Au3Pt2Sr8 (Cmmm, no. 65) / r²SCAN / permittivity at 633 nm (ε1) -7.9 / permittivity at 633 nm (ε2) 8.3
AuBiSb2 (C2/m, no. 12) / r2SCAN+rVV10 / permittivity at 633 nm (ε1) -35 / permittivity at 633 nm (ε2) 25
CoHfIrTi (F-43m, no. 216) / r²SCAN / permittivity at 633 nm (ε1) 9.3 / permittivity at 633 nm (ε2) 14
SrGa2Al2 (I4/mmm) / r²SCAN / permittivity at 633 nm (ε1) -0.63 / permittivity at 633 nm (ε2) 24
Si2Sr2Tl (Cmmm, no. 65) / r²SCAN / permittivity at 633 nm (ε1) -0.32 / permittivity at 633 nm (ε2) 11
BaIr2Zn (R3m) / r²SCAN / permittivity at 633 nm (ε1) 3.7 / permittivity at 633 nm (ε2) 11
CaMg6Zn6 (P6/mmm, no. 191) / r²SCAN / permittivity at 633 nm (ε1) -25 / permittivity at 633 nm (ε2) 25
Al5HfRu (P4/mmm, no. 123) / r²SCAN / permittivity at 633 nm (ε1) 2.4 / permittivity at 633 nm (ε2) 23
BaCu12Si6 (R-3m, no. 166) / r²SCAN / permittivity at 633 nm (ε1) -0.48 / permittivity at 633 nm (ε2) 18
LaNi3Zn2 (P6/mmm, no. 191) / r²SCAN / permittivity at 633 nm (ε1) -6.8 / permittivity at 633 nm (ε2) 15
Ag3Ba2Ge (Pmm2, no. 25) / r²SCAN / permittivity at 633 nm (ε1) -3.5 / permittivity at 633 nm (ε2) 14
Ag5Au6Ge (Immm, no. 71) / r²SCAN / permittivity at 633 nm (ε1) -15 / permittivity at 633 nm (ε2) 9.6
CoIrMgTa (F-43m, no. 216) / r²SCAN / permittivity at 633 nm (ε1) 15 / permittivity at 633 nm (ε2) 20
MgRuRhSb (F-43m) / r²SCAN / permittivity at 633 nm (ε1) 4.9 / permittivity at 633 nm (ε2) 21
Eu4AsSe3 (I4/mmm) / r2SCAN+rVV10 / permittivity at 633 nm (ε1) 6.0 / permittivity at 633 nm (ε2) 2.8
CoFeScTi (F-43m, no. 216) / r²SCAN / permittivity at 633 nm (ε1) 7.2 / permittivity at 633 nm (ε2) 22
ScZn4Zr5 (P4/mmm, no. 123) / r²SCAN / permittivity at 633 nm (ε1) 3.4 / permittivity at 633 nm (ε2) 26
Co2PSi (P2_1/c, no. 14) / r²SCAN / permittivity at 633 nm (ε1) 9.6 / permittivity at 633 nm (ε2) 23
AgAuHfIn (F-43m, no. 216) / r²SCAN / permittivity at 633 nm (ε1) 5.2 / permittivity at 633 nm (ε2) 22
LaSe4SrY2 (P2/m, no. 10) / r2SCAN+rVV10 / permittivity at 633 nm (ε1) -1.9 / permittivity at 633 nm (ε2) 2.5
Ga3Ir4Ti (Pmma, no. 51) / r²SCAN / permittivity at 633 nm (ε1) 4.5 / permittivity at 633 nm (ε2) 23
Ga4Ge2In3 (P-62m, no. 189) / r²SCAN / permittivity at 633 nm (ε1) -46 / permittivity at 633 nm (ε2) 41
Sr2Mg7 (R-3m) / r²SCAN / permittivity at 633 nm (ε1) -15 / permittivity at 633 nm (ε2) 13
Ba3Mn2O9Sc (P-3m1, no. 164) / r2SCAN+U / permittivity at 633 nm (ε1) 7.5 / permittivity at 633 nm (ε2) 2.9
Au5Cu4Mn (P4/mmm, no. 123) / r²SCAN / permittivity at 633 nm (ε1) -11 / permittivity at 633 nm (ε2) 8.0
In2Mg2SrZn2 (R-3m, no. 166) / r²SCAN / permittivity at 633 nm (ε1) 4.0 / permittivity at 633 nm (ε2) 31
NiCu3 (P4/mmm) / r²SCAN / permittivity at 633 nm (ε1) -12 / permittivity at 633 nm (ε2) 17
Al3RuY10 (P6_3/mmc, no. 194) / r²SCAN / permittivity at 633 nm (ε1) 2.0 / permittivity at 633 nm (ε2) 20